Simulation summary

With HSE, we obtain for Y₂RuSi (Amm2) an atomic volume of 22 Å³ per atom. Calculations on CoTi(PO₄)₂ (P1) with r²SCAN+U yield a calculated direct gap E_g^dir of 1.70 eV. With r²SCAN+rVV10, we obtain for single-layer WSi₂N₄ supported on ZrSiS an unrelaxed work of separation W_sep of 0.313 J/m², a vertical separation d_z at the interface of 3.267 angstrom, a work function Φ of the contact of 4.841 eV and a ΔE_vac on adding the sheet of -0.086 eV. With r²SCAN+U+rVV10, we obtain for FeSn₂F₆ (P1̄) an elastic stiffness constant C45 of -0.2 GPa, an elastic stiffness constant C46 of -1.6 GPa and an elastic stiffness constant C56 of 1.1 GPa. With GGA-PBEsol, we obtain for La2Pt4InPb3 (P-4m2) (remark: doubtful) a power reflection coefficient at 589 nm of 50.47 % and an absorption index k at 589 nm of 2.721. Calculations on MgFe₂P₂ (I4/mmm) with r²SCAN yield a Bader volume averaged over Mg sites of 5.7 Å3, a Bader volume averaged over Fe sites of 11.9 Å3 and a Bader volume averaged over P sites of 17.5 Å3. Calculations on KAsF₆ (R3̄) with PET-OMAD-S+D3(BJ) (machine-learned potential) yield a lowest ω_opt(Γ) (< 0 if imaginary) of 55.15 cm^-1. Calculations on electrons in Na₃POS₃ (Cmc2₁) with r²SCAN+SOC yield a Seebeck coefficient S at T = 900 K and doping concentration 1e+18 cm⁻³ of -637 uV/K, a Seebeck coefficient S at T = 900 K and doping concentration 1e+19 cm⁻³ of -440 uV/K, a Seebeck coefficient S at T = 900 K and doping concentration 1e+20 cm⁻³ of -254 uV/K and a Seebeck coefficient S at T = 900 K and doping concentration 1e+21 cm⁻³ of -114 uV/K. Calculations on electrons in Ruddlesden-Popper Sr₂SnO₄ (I4/mmm) with HSE06+SOC yield a Seebeck coefficient S at T = 900 K and doping concentration 1e+18 cm⁻³ of -504 uV/K, a Seebeck coefficient S at T = 900 K and doping concentration 1e+19 cm⁻³ of -308 uV/K and a Seebeck coefficient S at T = 900 K and doping concentration 1e+20 cm⁻³ of -133 uV/K. With r²SCAN, we obtain for AgGa₆Al₅ (C2/m) an interband contribution to ε_2 at 3 eV of 12 and an interband contribution to ε_2 at 5 eV of 2.0. Calculations on LuY₃N₄ (Cmmm) with r²SCAN yield a ρ_calc of 7.21 g/cm^3, an energy relative to competing phases of 8 meV atom⁻¹ and a cohesive energy E_c of 6.46 eV atom⁻¹. With MACE-MPA-0 (machine-learned potential), we obtain for Zn3GaAlS6 (R3m) a lowest ω_opt(Γ) (< 0 if imaginary) of 40.68 cm^-1. With r²SCAN+rVV10, we obtain for La₄Sb₂PSe (P2/m) a calculated energy band gap of 0.0 eV. With r²SCAN+U, we obtain for Tl₂Nb₆VCl₁₈ (R3̄) (remark: without LO-TO splitting) a highest optical phonon frequency at Γ of 367 cm^-1. Calculations on CsZrPS₅ (P1̄) with r²SCAN+rVV10 yield a size of the Zr NMR quadrupolar coupling C_Q of 15.6 MHz, a highest pure quadrupole resonance frequency of zirconium of 4.40 MHz, a V_zz at the P nucleus of -3.04 ×10²¹ V/m² and an electric field gradient asymmetry η at the phosphorus nucleus of 0.65. With r²SCAN+rVV10, we obtain for GdHfF₇ (P2₁) a shear modulus μ of 30 GPa and an elastic modulus of 69 GPa.